DFT results

| formula | space group | system | method | remark | result |
|---|---|---|---|---|---|
| hexagonal Hf₅Ge₄ | P6₃/mcm | - | DFT (r2SCAN) | - | electrons per atom (filled shells, Hf 5d) 3.1; band centre from the Fermi level (filled shells, Hf 5d) -2.28 eV; electrons per atom (filled shells, Ge 4s) 1.3; band centre from the Fermi level (filled shells, Ge 4s) -9.06 eV; electrons per atom (filled shells, Ge 4p) 3.0; band centre from the Fermi level (filled shells, Ge 4p) -3.12 eV |
| orthorhombic ordered Mg₀.₅Cd₀.₂₅Zn₀.₂₅Te | Pmm2 | sheared by +3.38% between the [010] and [100] axes | MN12-SX | - | calculated band gap 2.32 eV |
| orthorhombic PrIr₂B₂ | Fddd | - | DFT (r2SCAN) | - | unscreened plasma energy of free electrons 3.93 eV; least unscreened plasma energy over polarisations 3.16 eV; lowest plasmon 12.51 eV; sunlight absorbed by an opaque piece 52 %; daylight through a 10 nm film 35 %; width of hyperbolic range 0.00 eV |
| rhombohedral MgAl₁₀O₁₆ | R3m | electrons | HSE06 + SOC | - | Seebeck coefficient at 900 K (doping 1e+18 per cm³) -518 μV/K; Seebeck coefficient at 900 K (doping 1e+19 per cm³) -322 μV/K; Seebeck coefficient at 900 K (doping 1e+20 per cm³) -143 μV/K |
| trigonal EuCd(OH)₂Cl₂ | P3m1 | - | DFT (r2SCAN) | - | states at the Fermi level per eV per atom of its element (Eu 5d) 0.040; states at the Fermi level per eV per atom of its element (Eu 4f) 2.26; states at the Fermi level per eV per atom of its element (Cd 4d) 0.00; states at the Fermi level per eV per atom of its element (O 2p) 0.015; states at the Fermi level per eV per atom of its element (H 1s) 0.003; states at the Fermi level per eV per atom of its element (Cl 3p) 0.018 |
| LiGaSi2O6 | C2/c | Li on Ga's site, in the growth that favours it most | r²SCAN with HSE06 band edges | The perfect crystal gains by a distortion that a defect or a carrier set off in another calculation, so it is probably unstable at 0 K, and these numbers are for the undistorted form | formation energy with Fermi level in mid gap 1.12 eV |
| orthorhombic Ba₂Sn | Pnma | - | DFT (r2SCAN) | - | elastic constant (C11) 25.5 GPa; elastic constant (C12) 15.0 GPa; elastic constant (C13) 14.7 GPa; elastic constant (C22) 38.4 GPa; elastic constant (C23) 17.9 GPa; elastic constant (C33) 41.1 GPa |
| trigonal Pd₂Ga₃ | P3̄m1 | - | DFT (r2SCAN) | - | states at the Fermi level per eV per atom of its element (Pd 4d) 0.17; states at the Fermi level per eV per atom of its element (Ga 4s) 0.12; states at the Fermi level per eV per atom of its element (Ga 4p) 0.20 |
| NiPd5Al2 | Pbam | - | DFT (r2SCAN) | - | magnetic moment 0.15 μB/atom |
| cubic C₃H₃LiMnO₆ | P2₁3 | - | r²SCAN+U+rVV10 | - | bulk over shear modulus 1.44; longitudinal sound speed 4.11 km/s; transverse sound speed 2.47 km/s; mean sound speed 2.73 km/s; Debye temperature 359 K; minimum lattice thermal conductivity 0.98 W/(m K) |
| Ti2AlSn | I-4m2 | - | DFT (r2SCAN) | - | field gradient Vzz (Al) 2.42 ×10²¹ V/m²; field gradient's asymmetry (Al) 0.00; quadrupole coupling size (Al) 8.58 MHz; highest NQR line (Al) 2.57 MHz; field gradient Vzz (Sn) 15.2 ×10²¹ V/m²; field gradient's asymmetry (Sn) 0.00 |
| tetragonal tungsten(VI) oxide (WO₃) | P4̄2₁m | Li interstitial, Δμ at the growth limit of lowest defect ΔHf | r²SCAN with HSE06 band edges | The perfect crystal gains by a distortion that a defect or a carrier set off in another calculation, so it is probably unstable at 0 K, and these numbers are for the undistorted form | formation energy with Fermi level in mid gap -1.06 eV |
| monoclinic ordered SrNa₂Se₁.₅S₀.₅ | Cm | - | DFT-PBEsol | - | formation energy -1.45 eV/atom |
| trigonal Nd₃ON₂ | P3̄m1 | - | DFT (r2SCAN) | - | width of the clear window above the lowest plasmon 0.67 eV; width of the hyperbolic range of photon energy 0.05 eV; chroma C* 49; lightness L* 36; redness a* 47; yellowness b* -14 |
| CsPuSnF6 | P1 | - | r²SCAN shifted to the HSE06 gap | - | refractive index at long wavelengths 1.56; electronic permittivity 2.43; refractive index at 589 nm 1.57; birefringence at long wavelengths 0.030; birefringence at 589 nm 0.030; Abbe number 54 |
| Dy2GeBr2 | P-3m1 | - | r²SCAN+rVV10 shifted to the HSE06 gap | 4f levels left out | calculated onset above band gap 0.46 eV; onset of direct absorption at 10 per μm 0.93 eV; direct absorption at 589 nm 32 per μm; efficiency of an ideal solar cell 0.5 μm thick by direct absorption 7.5 % |
| cubic La₄PtGa₁₂ | Im3̄m | - | DFT (r2SCAN) | - | plasma frequency 3.53 eV; rms Fermi velocity 5.87 ×10⁵ m/s; resistivity times mean free path 24.8 ×10⁻¹⁶ Ω m² |
| hexagonal YNi₃Cu₂ | P6/mmm | - | DFT (r2SCAN) | - | permittivity at 633 nm (ε1) -10; permittivity at 633 nm (ε2) 19 |
| CdZn3Se4 | P-4m2 | Se on Cd's site | r²SCAN+rVV10 with HSE06 band edges | - | zero phonon line (hole capture at charge -1) 1.61 eV; relaxation energy (hole capture at charge -1) 1.01 eV; mean phonon energy (hole capture at charge -1) 10 meV; lower bound on the Huang Rhys factor (hole capture at charge -1) 98.8; classical barrier to nonradiative capture (hole capture at charge -1) 0.09 eV; emission peak if radiative (hole capture at charge -1) 0.61 eV |
| tetragonal NaCdPSe₄ | I4̄ | lattice fixed to that of NaCdPS₄ | HSE06+BSE | - | binding energy of the lowest direct exciton 0.523 eV |
| cubic Mg₆Ga₂N | Fm3̄m | - | DFT (r2SCAN) | - | reflectance (450 nm) 59 %; reflectance (550 nm) 55 %; reflectance (633 nm) 48 %; reflectance (650 nm) 50 % |
| monoclinic Fe₄ZnGa (100) surface | C2/m | 7.0 Å thick | DFT (r2SCAN) | doubtful: the cells may differ in a second way, such as a distortion that only some of them made, so their differences needn't come from the stated change | work function 4.68 eV |
| tetragonal CaZn(SO₄)₂ | P4̄n2 | - | hybrid DFT (HSE06) | - | calculated least direct gap 6.58 eV; density 2.89 g/cm³; energy above competing phases 9 meV/atom |
| amorphous Ta₂O₅ | - | Zr-on-Ta substitution, average over sites, Fermi level at the valence band maximum, chemical potentials set to ω-phase zirconium and body-centred cubic tantalum | DFT (r2SCAN) | the same calculation in HSE06 failed its lab check; a learned potential made the glass | formation energy (charge 0) 0.96 eV; formation energy (charge -1) 1.26 eV; formation energy (charge -2) 5.08 eV |
| tetragonal NbCo₂Ir | P4/mmm | - | DFT (r2SCAN) | - | field gradient Vzz (Nb) 2.62 ×10²¹ V/m²; field gradient's asymmetry (Nb) 0.00; quadrupole coupling size (Nb) 20.3 MHz; highest NQR line (Nb) 3.38 MHz; field gradient Vzz (Co) -2.17 ×10²¹ V/m² |
| orthorhombic Ca₂PF | Pmmn | - | GW (G0W0 from HSE06) | - | calculated band gap 2.63 eV |
| cubic Ag₃InHfTe₄ | P4̄3m | - | r²SCAN+rVV10 | - | gap slope with pressure -166 meV/GPa; calculated gap slope with log volume 5.28 eV; calculated least direct gap slope with log volume 5.25 eV; hydrostatic bulk modulus 31.8 GPa |
| CsPbTaO4 | P21/m | - | r²SCAN+rVV10 | - | energy above hull 126 meV/atom; cohesive energy 5.69 eV/atom; density 6.71 g/cm³; formation energy with spin-orbit coupling -2.276 eV/atom |
| monoclinic Tl₃CdBr₆ | P2₁/c | - | r²SCAN+rVV10 | - | plasma frequency 1.38 eV; rms Fermi velocity 2.52 ×10⁵ m/s; resistivity times mean free path 67.5 ×10⁻¹⁶ Ω m²; lowest plasma frequency 0.93 eV; highest plasma frequency 1.68 eV; resistivity times mean free path along best axis 44.2 ×10⁻¹⁶ Ω m² |
| orthorhombic Ba₃SnTeS₄ | Cmcm | electrons | r²SCAN + SOC | - | Seebeck coefficient at 300 K (doping 1e+18 per cm³) -436 μV/K; Seebeck coefficient at 300 K (doping 1e+19 per cm³) -247 μV/K; Seebeck coefficient at 300 K (doping 1e+20 per cm³) -101 μV/K; Seebeck coefficient at 300 K (doping 1e+21 per cm³) -29 μV/K |
| monoclinic C₁₆H₁₄K₂N₆O₅ | C2 | holes | HSE06 + SOC | The holes are so heavy that they may hop rather than move in bands, which the calculation assumes | highest power factor over relaxation time (300 K) 4.8 ×10¹⁰ W/(m K² s); highest power factor over relaxation time (600 K) 7.5 ×10¹⁰ W/(m K² s); highest power factor over relaxation time (900 K) 8.4 ×10¹⁰ W/(m K² s) |
| tetragonal NbNi₉Ge₂ | P4/mmm | - | DFT (r2SCAN) | - | bulk modulus 218 GPa |